ScI3 (P63/m); HISS; cell volume (8 atoms) 371.7 Å³; volume per atom 46.46 Å³
Mg3Pd20P6 (No. 225); DFT-r2SCAN; cell volume 1737 Å³; number of atoms in the cell 116; volume per atom 14.97 Å³
ZrSeS2 (No. 11); r²SCAN+rVV10; cell volume (8 atoms) 173.4 Å³
NbReO6 (No. 79); r²SCAN+rVV10; cell volume 217.0 Å³; number of formula units Z 2; volume per atom 13.56 Å³
ZrNbC2 (No. 141); DFT-r2SCAN; cell volume 193.3 Å³; number of formula units Z 4
BaCaHf2O6 (P4/mmm); DFT-PBEsol; cell volume (10 atoms) 140.4 Å³; volume per atom 14.04 Å³
zinc-blende magnesium selenide (No. 216); DFT-HSE06; cell volume (8 atoms) 211.0 Å³
Sc3Be8P8 (No. 12); DFT-r2SCAN; cell volume 561.3 Å³; number of formula units Z 2
In (indium) (No. 139); rev-vdW-DF2; cell volume 54.67 Å³; number of atoms in the cell 2
MgCd3Te2S2 (No. 42); HSEsol; cell volume 912.5 Å³; number of atoms in the cell 32
alpha-PbO2-type tin dioxide; SevenNet-l3i5 (machine-learned potential); cell volume 148.6 Å³; number of atoms in the cell 12
RuPtAl2 (No. 123); DFT-r2SCAN; cell volume (4 atoms) 54.72 Å³
L12 TaRh3 (No. 221); SevenNet-0 (machine-learned potential); cell volume (Z = 1) 59.51 Å³
IrCu4Al5 (No. 83); DFT-PBEsol; cell volume (Z = 1) 129.6 Å³
Cu2InScO4 (No. 164); DFT-r2SCAN; cell volume (8 atoms) 105.5 Å³
MnPtSe2 (Pmma); DFT-PBEsol; cell volume (8 atoms) 140.9 Å³; volume per atom 17.61 Å³